DFT results

[r2SCAN+rVV10] La4CoC (space group P2/m): Vzz(Co) = 10.6 ×10²¹ V/m², EFG asymmetry parameter η at the Co site = 0.21, Co quadrupolar coupling constant CQ (absolute value) = 107 MHz, highest ν_NQR(Co) = 22.9 MHz, Vzz(C) = -1.33 ×10²¹ V/m², EFG asymmetry parameter η at the C site = 0.05
[r2SCAN] Sc4Si2N (space group I4/mmm): plasma energy ħω_p = 2.33 eV, root-mean-square Fermi velocity = 2.23 ×10⁵ m/s, resistivity–mean free path product (ρλ) = 22.6 ×10⁻¹⁶ Ω m², minimum plasma frequency = 2.29 eV, largest principal value of ωp = 2.35 eV, figure of merit ρλ along the optimal transport axis = 21.8 ×10⁻¹⁶ Ω m²
[r2SCAN] AlHf4N2S (space group P-6m2): incompressibility = 177 GPa
[r2SCAN+rVV10] cubic CdS (110)/Al2Ge2O7 (110): work of interfacial separation = 0.705 J/m^2, minimum interfacial distance = 2.19 Å, interfacial dipole energy = -0.416 eV
[r2SCAN+rVV10 shifted to the HSE06 gap] MnTiS4 (space group C2/m): theoretical blueshift of the absorption onset from the bandgap = 0.72 eV, direct-transition absorption onset at α = 10 × 10⁴ cm⁻¹ = 1.23 eV, α_direct at λ = 589 nm = 28 per μm, photovoltaic efficiency limit of a 0.5 μm film from direct optical transitions = 3.6 %
[r2SCAN+rVV10] La6AsSe3S2 (space group C2/m): elastic stiffness constant C46 = -13.6 GPa
[r2SCAN+rVV10] RbAuPuS3 (space group Cmcm): hole effective mass along the c axis = 0.69 m0, a-axis hole mass mh,a = 3.0 m0
[PBEsol] CsCoS2 (space group Immm), under biaxial strain of -1.5% in the (100) plane: atomic volume = 25.1 Å3/atom
[HSE06 + SOC] ilmenite magnesium metastannate, negative charge carriers (e⁻): 300 K Seebeck coefficient when doped to 1e+18 carriers per cubic centimeter = -348 μV/K, 300 K Seebeck coefficient when doped to 1e+19 carriers per cubic centimeter = -163 μV/K, 300 K Seebeck coefficient when doped to 1e+20 carriers per cubic centimeter = -46 μV/K
[r2SCAN] Sr2RhPtGa4 (space group Amm2): elastic stiffness constant C11 = 94.0 GPa, elastic stiffness constant C12 = 75.7 GPa, elastic stiffness constant C13 = 34.6 GPa, elastic stiffness constant C22 = 129 GPa, elastic stiffness constant C23 = 33.1 GPa, elastic stiffness constant C33 = 81.2 GPa
[r2SCAN+rVV10] CaCd2Br6 (space group C2/m): Vzz(Ca) = 0.67 ×10²¹ V/m², EFG asymmetry parameter η at the Ca site = 0.51, Ca quadrupolar coupling constant CQ (absolute value) = 0.661 MHz, highest ν_NQR(Ca) = 0.138 MHz, Vzz(Cd) = 1.22 ×10²¹ V/m², EFG asymmetry parameter η at the Cd site = 0.02
[r2SCAN] Hf2ZrRh4Si4 (space group Immm): elastic stiffness constant C11 = 280 GPa, elastic stiffness constant C12 = 152 GPa, elastic stiffness constant C13 = 162 GPa, elastic stiffness constant C22 = 340 GPa, elastic stiffness constant C23 = 116 GPa, elastic stiffness constant C33 = 357 GPa